Simulation summary

ScMoN<sub>2</sub> (scandium molybdenum nitride) [P6<sub>3</sub>/mmc] by r2SCAN → unit cell volume 83.52 Å³, number of atoms in the cell 8, volume per atom 10.44 Å³
NaInSe<sub>2</sub> (sodium indium selenide) [R-3m] by r²SCANh → volume of the conventional unit cell (hexagonal axes) 287.3 Å³, number of atoms in the cell 12
Mg<sub>7</sub>NiMn<sub>6</sub>O<sub>14</sub> (magnesium nickel manganese oxide) [R-3] by HSE06 → cell volume V (hexagonal axes, 84 atoms) 835.8 Å³
guanajuatite (bismuth triselenide) by r2SCAN → unit-cell volume (Z = 4) 594.2 Å³
Ba<sub>7</sub>Bi<sub>8</sub>Cl<sub>40</sub>Te [P2] by HSEsol → cell volume (Z = 1) 1913 Å³
YMn2Si2 [I4/mmm, tetragonal] by r2SCAN → unit-cell volume (Z = 2) 158.0 Å³, volume per atom 15.80 Å³
AgAl3In2Se8 [P-4] by r2SCAN → volume of the unit cell (14 atoms) 373.1 Å³
Mo<sub>2</sub>Pt<sub>2</sub>Cu intermetallic [I4mm] by SevenNet-0 (machine-learned potential) → unit cell volume (Z = 2) 147.9 Å³, volume per atom 14.79 Å³
BaCaNb<sub>2</sub>B<sub>8</sub> (barium calcium niobium boride) [Immm] by r2SCAN → unit cell volume (24 atoms) 270.7 Å³
2H-LiNbS2 [P63/mmc] by r²SCAN+rVV10 → unit-cell volume 125.4 Å³, number of atoms in the cell 8
NbCo<sub>4</sub>Al<sub>3</sub> intermetallic [P4/mmm] by LDA → unit cell volume 91.95 Å³, number of atoms in the cell 8
Sc<sub>2</sub>Ni<sub>2</sub>Rh<sub>4</sub>C (scandium nickel rhodium carbide) [I4/mmm] by r2SCAN → volume of the conventional unit cell (Z = 2) 237.1 Å³
Au<sub>2</sub>CdSeSnTe<sub>3</sub> [Cm] by r2SCAN → unit-cell volume 508.2 Å³, number of formula units Z 2
HfNb<sub>2</sub>N<sub>3</sub> (hafnium niobium nitride) [P4/mmm] by PBEsol → unit cell volume (Z = 2) 129.3 Å³, volume per atom 10.78 Å³
GeO<sub>8</sub>Si<sub>2</sub>Sn [P3] by rigid-ion Morse (force field) → cell volume (12 atoms) 229.7 Å³
AsSbSeTe2 [Imm2] by PBEsol → unit-cell volume (20 atoms) 532.9 Å³
SrAs2O6 [P63/mcm] by r2SCAN → volume of the unit cell (18 atoms) 224.3 Å³, volume per atom 12.46 Å³
Hf<sub>3</sub>Pd<sub>2</sub>Si<sub>3</sub> (hafnium palladium silicide) [Cmcm] by PBE → unit cell volume 533.4 Å³, number of atoms in the cell 32, volume per atom 16.67 Å³
Na<sub>2</sub>Mn<sub>3</sub>O<sub>7</sub> (sodium manganese oxide) [P-1] by r2SCAN → unit-cell volume (24 atoms) 269.5 Å³
barium metaniobate (BaNb<sub>2</sub>O<sub>6</sub>) [C2/m] by r2SCAN → volume of the unit cell (Z = 2) 282.4 Å³, volume per atom 15.69 Å³
Ta<sub>3</sub>MoN<sub>2</sub> (tantalum molybdenum nitride) [P3m1] by PET-MAD-S 1.6 (machine-learned potential) → volume of the unit cell (Z = 1) 78.35 Å³, volume per atom 13.06 Å³
GeHgS [P3m1] by r²SCAN+rVV10 → volume of the unit cell 75.03 Å³, number of atoms in the cell 3
Rb4KAgTe2H2 [I4/mmm, No. 139] by vdW-DF2 → conventional cell volume 675.0 Å³, number of formula units Z 2, volume per atom 33.75 Å³
Ge<sub>3</sub>O<sub>4</sub> [P4<sub>2</sub>/mbc] by PBEsol → cell volume (Z = 4) 364.3 Å³
La<sub>6</sub>CoIn<sub>2</sub> intermetallic [P-62m] by r2SCAN → cell volume 276.8 Å³, number of atoms in the cell 9
Hg3S2Se [R3m] by PBEsol → unit cell volume (hexagonal axes, Z = 3) 476.9 Å³
SrMg2O3 [Immm] by r²SCAN+rVV10 → volume of the unit cell (Z = 2) 145.2 Å³, volume per atom 12.10 Å³
β-germanium(IV) bromide by rev-vdW-DF2 → unit cell volume 685.6 Å³, number of formula units Z 4
Rb<sub>3</sub>NiF<sub>6</sub> (rubidium nickel fluoride) [I4/m] by r²SCAN+U → unit cell volume 351.4 Å³, number of atoms in the cell 20, volume per atom 17.57 Å³
BOSbV [P4/nmm] by PBEsol → conventional cell volume (8 atoms) 117.7 Å³
rock-salt SrTe [Fm-3m] by PET-MAD-S 1.6 (machine-learned potential) → cell volume (8 atoms) 299.4 Å³
HfTi2Sn [Pmmm] by HSE06 → conventional cell volume 76.99 Å³, number of formula units Z 1